Crystal; Space group; Method; Result
CrFe3; C2/m; PBE; "conventional cell volume (8 atoms) 88.13 Å³; volume per atom 11.02 Å³"
Pb2Th5O12; No. 12; PBEsol; "unit cell volume 611.0 Å³; number of atoms in the cell 38"
hcp cadmium; -; PBEsol; "volume of the unit cell 42.22 Å³; number of atoms in the cell 2; volume per atom 21.11 Å³"
TiAlO3; R3c; MACE-MPA-0 (machine-learned potential); "unit cell volume (hexagonal axes) 288.6 Å³; number of formula units Z 6"